Ba₃Ce₂O₅Cl₂ in I4/mmm / r²SCAN+U / net moment 0.00 μB/formula unit
KTlReF6 in P-31c / r2SCAN meta-GGA / net moment 3.00 μB/formula unit
CeOF₂ in P2₁2₁2₁ / r2SCAN meta-GGA / net moment 0.00 μB/formula unit
LiSm₃SiS₇ in P6₃ / HSE06 hybrid DFT (remark: 4f moments left out) / net moment 0.00 μB/formula unit
Li₈VO₅F in P6₃ / r2SCAN meta-GGA (remark: another spin order may be lower) / net moment 2.00 μB/formula unit
SrRu(PO₄)₂ in C2/m / r2SCAN meta-GGA / net moment 0.00 μB/formula unit
copper hydroxide fluoride in P2₁/c / r²SCAN+U+rVV10 / net moment 0.00 μB/formula unit
Eu₇Er₈YTe₁₆ in R-3m / r²SCAN+rVV10 (remark: 4f moments left out; the magnetic order is undecided) / net moment 7.14 μB/formula unit